First-principles data

crystal, symmetry, theory, largest minus smallest principal plasma frequency [eV]
K2CaCu3Sb3, P63/mcm, r2SCAN meta-GGA, 4.40